Computed values

Q: What does PET-OMAD-S (machine-learned potential) give for Ta2MoZn2 [P4/mbm]?
A: The unit cell volume is 153.0 Å³ and the number of formula units Z is 2.